Formula  Space group  Theory  Remark  Result  measured
ScTiSbO6  #163  r2SCAN+rVV10  -  ρ 5.06 g cm⁻³; energy above the lowest-energy combination of other phases 57 meV/atom; cohesive energy per atom 6.04 eV/atom  -
Y2Pd3AuGe4  #115  r2SCAN  -  ρ 8.76 g cm⁻³  -
YSc2InN4  #111  r2SCAN  -  ρ 4.647 g cm⁻³; average nearest-neighbor distance 2.140 angstrom; a-axis length 4.977 angstrom; unit-cell parameter c 5.043 angstrom; average distance from Sc to its 4 nearest neighbors 2.114 angstrom; average distance from In to its 4 nearest neighbors 2.196 angstrom  -
Ba5Ag  P4/mmm  r2SCAN  -  ρ 4.01 g cm⁻³  -
In5Al7N7  P3m1  r2SCAN  -  ρ 5.21 g cm⁻³; cohesive energy per atom 4.89 eV/atom; total DOS at the Fermi energy 0.11 per eV per atom  -
Ca4NBiTe  Cmcm  r2SCAN  -  ρ 4.566 g cm⁻³; average nearest-neighbor distance 2.667 angstrom; a-axis length 6.799 angstrom; lattice parameter b 16.06 angstrom; unit-cell parameter c 6.805 angstrom; mean Bi-site bond distance (CN = 9) 3.353 angstrom  -
amorphous Co64P22Nb14  -  r2SCAN  a learned potential made the glass  mass density 8.10 g cm⁻³  -
Cs2SrO2  R-3m  r2SCAN  -  ρ 4.91 g cm⁻³; energy above the lowest-energy combination of other phases 51 meV/atom; cohesive energy per atom 3.58 eV/atom  -
Ba2PtIn3  #8  PBEsol  -  ρ 7.82 g cm⁻³; energy above the lowest-energy combination of other phases 45 meV/atom; total DOS at the Fermi energy 0.38 per eV per atom  -
amorphous Al2O3–SiO2 (36.1 mol% Al2O3, 63.9 mol% SiO2)  -  r2SCAN+rVV10  a learned potential made the glass  mass density 2.658 g cm⁻³; elastic modulus (E) 96.414 GPa; mean cationic coordination number ⟨CN⟩ 4.189; mean nearest-neighbour bond distance 1.719 angstrom; ΔE_form -3.051 eV/atom  -
CaBi3  #63  r2SCAN+rVV10  -  ρ 8.82 g cm⁻³  -
amorphous Al50Bi50 oxide  -  r2SCAN+rVV10  a learned potential made the glass  mass density 6.36 g cm⁻³  -
LiAlH4  Pnma  r2SCAN  -  ρ 0.92 g cm⁻³; energy above the lowest-energy combination of other phases 40 meV/atom; cohesive energy per atom 2.61 eV/atom  LiAlH4 (P21/c): density 0.917 g/cm³ (relative density), cohesive energy 1472.7 kJ/mol (298.15 K, atomisation enthalpy at 298 K)
Ba3GeO  #74  r2SCAN+rVV10  -  ρ 5.46 g cm⁻³; energy above the lowest-energy combination of other phases -30 meV/atom; cohesive energy per atom 4.28 eV/atom  -
amorphous Fe72Nb11Si9B8 (at.%)  -  r2SCAN  a learned potential made the glass  mass density 7.398 g cm⁻³; CN_avg 12.216; mean nearest-neighbour bond distance 2.578 angstrom; ΔE_form 0.007 eV/atom  -
NbMo4  #87  r2SCAN  -  ρ 9.838 g cm⁻³; average nearest-neighbor distance 2.741 angstrom; a-axis length 7.113 angstrom; unit-cell parameter c 3.181 angstrom; average distance from Nb to its 8 nearest neighbors 2.772 angstrom  -
AgS2  C2/m  r2SCAN+rVV10  -  ρ 4.49 g cm⁻³; energy above the lowest-energy combination of other phases 92 meV/atom; cohesive energy per atom 3.11 eV/atom; total DOS at the Fermi energy 0.42 per eV per atom  -
Cu6InO8  #225  r2SCAN+U  -  ρ 5.37 g cm⁻³; energy above the lowest-energy combination of other phases 45 meV/atom  -
In2V2O7  #227  r2SCAN  -  ρ 6.18 g cm⁻³; energy above the lowest-energy combination of other phases 87 meV/atom; cohesive energy per atom 5.29 eV/atom  -
VMoC  #156  PBEsol  -  ρ 7.70 g cm⁻³; energy above the lowest-energy combination of other phases 58 meV/atom; total DOS at the Fermi energy 0.47 per eV per atom  -
Cd7Si8SbAs4P12  #1  r2SCANh  -  ρ 4.26 g cm⁻³; energy above the lowest-energy combination of other phases 73 meV/atom  -
ZnIn8  #139  r2SCAN  -  ρ 7.10 g cm⁻³  -
K2NaAu2  #136  r2SCAN  -  ρ 5.21 g cm⁻³; cohesive energy per atom 2.16 eV/atom; total DOS at the Fermi energy 0.212 per eV per atom  -
amorphous In5Ge9As5Se81 (at.%)  -  r2SCAN+rVV10  a learned potential made the glass  mass density 4.40 g cm⁻³  -